{"formula": "NbBr2Cl2", "sg": "Immm", "xc": "r2SCAN+rVV10", "magnetic moment per formula unit [μB]": 0.00}
{"formula": "tetragonal Rb2CrF4", "sg": "I4/mmm", "xc": "PBEsol", "remark": "other calculations of this phase find no net moment", "magnetic moment [μB per formula unit]": 4.00}